Calculated properties

langasite-type CTAS, conduction-band electrons by r2SCAN + spin-orbit coupling (remark: The electrons are so heavy that they may hop rather than move in bands, which the calculation assumes) → peak thermoelectric power factor per relaxation time at 300 K 15 ×10¹⁰ W/(m K² s), peak thermoelectric power factor per relaxation time at 600 K 14 ×10¹⁰ W/(m K² s), peak thermoelectric power factor per relaxation time at 900 K 11 ×10¹⁰ W/(m K² s)